CsNaC14Bi6 [P6]
functional: r²SCAN+rVV10
bulk modulus: 58 GPa

Ba2Ni7F18 [P-1]
functional: r²SCAN+U
nearest neighbours (Ni–F): 1.95 Å
nearest neighbours (Ba–F): 2.72 Å

MgIn2Sn3 [Cmmm]
functional: DFT-r2SCAN
density: 6.36 g/cm³

rock-salt CaO [Fm-3m], on the r2SCAN structure
functional: r²SCAN with independent particles and HSE06's gap, where absorption reaches 1 per μm
remark: by direct transitions alone, 0.42 eV above the indirect gap
calculated optical gap: 5.73 eV
observed: band gap 7.0 eV (NaCl type, approximate value)

NiCrO4 [C2/m]
functional: r²SCAN+U shifted to the HSE06 gap
onset of direct absorption at 1 per μm: 3.39 eV
calculated onset above band gap: 0.20 eV
onset of direct absorption at 10 per μm: 3.58 eV
direct absorption at 589 nm: 0.00 per μm
efficiency of an ideal solar cell 0.5 μm thick by direct absorption: 1.7 %

monoclinic SnCdSTe [Cm, no. 8], at 4.5 GPa
functional: DFT-r2SCAN
volume: 24.4 Å³ per atom

orthorhombic Y2Te3 [Fddd, no. 70], temperature: 300 K
functional: r²SCAN+rVV10
frequency below which heat is carried in 100 nm grains (50%): 40 cm-1
frequency below which heat is carried in 100 nm grains (90%): 115 cm-1

hexagonal Sn2Pd6P [P-62m, no. 189]
functional: DFT-r2SCAN
nearest neighbours (Pd–P): 2.42 Å
nearest neighbours (Pd–Sn): 2.69 Å

Si0.21875Ge0.78125/Ge on Ge(110)
functional: HSE06+SOC
electron barrier from the first layer into the second: 0.034 eV
hole barrier from the first layer into the second: -0.150 eV
calculated first layer's gap: 0.832 eV
calculated second layer's gap: 0.716 eV

tetragonal AlInSb2 [I-42d, no. 122]
functional: r²SCAN's bands fitted to HSE06's (with spin-orbit coupling)
band gap of the bands used, in HSE06 with spin-orbit coupling: 1.15 eV

triclinic C30H32N2O8 [P-1, no. 2]
functional: DFT-HSE06
calculated least direct gap: 3.08 eV
calculated band gap with spin-orbit coupling: 3.06 eV

orthorhombic AlBa3S4Br [Pnma, no. 62]
functional: r²SCAN+rVV10 and r²SCAN
strongest infrared line: 489 cm-1
strongest infrared line's intensity: 583 km/mol
total infrared intensity: 3033 km/mol
highest polar longitudinal frequency: 517 cm-1

AgAlO2 [P63/mmc]
functional: DFT-r2SCAN
lowest optical phonon at the zone centre (negative if imaginary): 47.58 cm⁻¹
mean lattice thermal conductivity at 300 K: 42.10 W/(m K)
lattice thermal conductivity across the c axis at 300 K: 44.87 W/(m K)
mean lattice thermal conductivity at 300 K with a single isotope of each element: 42.62 W/(m K)

tetragonal TaZrScO6 [P4_2nm, no. 102], strained +1.5% in shear between [001] and [110]
functional: DFT-HSE06
calculated band gap: 4.89 eV

monoclinic CdMgO2 [Cm, no. 8], N substitutional on O (N_O), crystallographic site 2a located at 0.31, 0, 0.46
functional: r²SCAN with HSE06 band edges
emission width at 300 K (hole capture at charge -1): 0.44 eV

cubic InCu4Co [F-43m, no. 216], -0.8% (001) biaxial strain
functional: DFT-PBEsol
density of states within about 0.2 eV of the Fermi level: 0.774 states/eV per atom
spin polarisation near the Fermi level: -50.42 %
largest spin moment on one atom: 1.079 μB
energy relative to the unstrained cell: 1.116 meV/atom
mean in-plane stress, positive in tension: -1.393 GPa

monoclinic InSr5 [C2/m, no. 12]
functional: DFT-r2SCAN
net magnetic moment: 0.00 μB per atom

tetragonal InScY [P4/nmm, no. 129]
functional: DFT-PBEsol
lowest optical phonon at the zone centre (negative if imaginary): 66.88 cm⁻¹
resistivity from phonons at 300 K (in the basal plane): 128.5 μΩ cm
resistivity from phonons at 300 K (along c): 231.0 μΩ cm
electron-phonon coupling constant λ: 0.718
electrons' mean free path at 300 K: 1.762 nm

tetragonal AuSr2Sb [P4/mmm, no. 123]
functional: GAM
volume: 33.0 Å³ per atom

trigonal Ru6Zr5Mg (12-34) surface [P-3m1, no. 164]
functional: DFT-r2SCAN
surface energy: 2.49 J/m²

tetragonal NiRu3WSi5 [P4mm, no. 99]
functional: DFT-HSE06
volume: 12.3 Å³ per atom

orthorhombic Sn3AuBa2 [Fmmm, no. 69]
functional: DFT-r2SCAN
unscreened plasma energy of free electrons: 1.61 eV
least unscreened plasma energy over polarisations: 1.05 eV
lowest plasmon: 10.55 eV
sunlight absorbed by an opaque piece: 54 %
daylight through a 10 nm film: 33 %
width of hyperbolic range: 0.00 eV

monoclinic C2N2O6S2 [C2/c, no. 15], at 1.5 GPa
functional: r²SCAN+D3(BJ)-ATM
volume: 11.9 Å³ per atom

orthorhombic NaZnSiO4H [P2_12_12_1, no. 19]
functional: DFT-r2SCAN
mean Bader basin volume (Na): 9.3 Å³
mean Bader basin volume (Zn): 11.0 Å³
mean Bader basin volume (H): 1.3 Å³
mean Bader basin volume (Si): 2.8 Å³
mean Bader basin volume (O): 16.9 Å³